According to r2SCAN+rVV10, NbCo₂CdP₃ [Pm] has a volume of 15 Å^3/atom.